Computed values

At the r²SCAN level, Ni6Zn5Ge (Immm, orthorhombic) shows a reflectance (450 nm) of 41 %, a reflectance (550 nm) of 54 %, a reflectance (633 nm) of 62 % and a reflectance (650 nm) of 62 %. At the r²SCAN + SOC level, p-type carriers in AgCuIn2S4 (I-42m, tetragonal) (remark: The undoped crystal's own electrons and holes change the coefficient by 10 μV/K or more up to 10¹⁹ per cm³ at 600 K and up to 10²⁰ at 900 K, and the second set's often at heavier doping and lower temperature too. Those values, of which some even have their sign reversed, hang on the gap, and on giving electrons and holes the same relaxation time. r2SCAN usually makes a gap too narrow. HSE06 gives these bands a gap of 1.09 eV) shows a Seebeck coefficient at 600 K (doping 1e+18 per cm³) of -117 μV/K, a Seebeck coefficient at 600 K (doping 1e+19 per cm³) of 388 μV/K, a Seebeck coefficient at 600 K (doping 1e+20 per cm³) of 294 μV/K and a Seebeck coefficient at 600 K (doping 1e+21 per cm³) of 134 μV/K. According to r²SCAN with HSE06 band edges, a missing gallium atom (v_Ga) in α-Ga2O3 has an emission width at 300 K (electron capture at charge -2) of 0.70 eV. At the WC level, Pb2HgS2Te (Cm) shows an electron effective mass of 0.25 m_e. According to r²SCAN, Ge32PoSe31 (Pm-3m, cubic) has a volume of 22 Å³/atom. At the r²SCAN level, Ti2GaN MAX phase shows a mean linear thermal expansion (100 K) of 3.7 ppm/K, a mean linear thermal expansion (200 K) of 6.7 ppm/K, a mean linear thermal expansion (300 K) of 8.0 ppm/K, a mean linear thermal expansion (400 K) of 8.7 ppm/K, a mean linear thermal expansion (500 K) of 9.1 ppm/K and a mean linear thermal expansion (700 K) of 9.5 ppm/K. According to r²SCAN+rVV10, P42/ncm AuBr(001) on Fm-3m CrN(100) has a work of separation of 0.44 J/m², a shortest distance across of 3.00 Å and an interface dipole of 0.14 eV. At the r²SCAN+rVV10 level, a (001)-oriented surface of YSc2Te4 (C2/m, monoclinic) (outermost layer a half layer of Sc, subsurface Te) shows a work function of 3.6 eV.